Computed values

Crystal	Space group	Theory	Result
V4CuGaC2	No. 187	DFT-r2SCAN	convex hull distance ΔE_hull 78 meV/atom; E_coh 5.51 eV/atom; N(E_F) 0.60 per eV per atom; bare Sommerfeld coefficient 11.28 mJ/(mol K²); ρ 6.50 g/cm³
MgNi2In2	No. 164	DFT-r2SCAN	convex hull distance ΔE_hull 4 meV/atom; E_coh 3.38 eV/atom; N(E_F) 0.42 per eV per atom; bare Sommerfeld coefficient 4.95 mJ/(mol K²); ρ 7.23 g/cm³
LaY2Al	Amm2	DFT-r2SCAN	convex hull distance ΔE_hull 53 meV/atom; E_coh 4.14 eV/atom; N(E_F) 1.05 per eV per atom; bare Sommerfeld coefficient 9.88 mJ/(mol K²); ρ 5.00 g/cm³
VRh3Pt2	No. 65	DFT-r2SCAN	convex hull distance ΔE_hull 61 meV/atom; E_coh 5.70 eV/atom; N(E_F) 0.83 per eV per atom; bare Sommerfeld coefficient 11.70 mJ/(mol K²); ρ 14.7 g/cm³; DFT+SOC formation energy -0.306 eV/atom